Q: What does r²SCAN+rVV10 give for B2F4 [P2_1/c]?
A: The unit cell volume is 149.2 Å³ and the number of atoms in the cell is 12.

Q: What does r²SCAN give for CaMgTe2 [P4/mmm]?
A: The unit-cell volume is 118.8 Å³ and the number of atoms in the cell is 4.

Q: What does r²SCAN+rVV10 give for AgCsGd2S4 [Cmcm]?
A: The unit cell volume (32 atoms) is 822.1 Å³.

Q: What does mBEEF give for Cu3Ga [Pm-3m]?
A: The volume of the unit cell (Z = 1) is 48.70 Å³.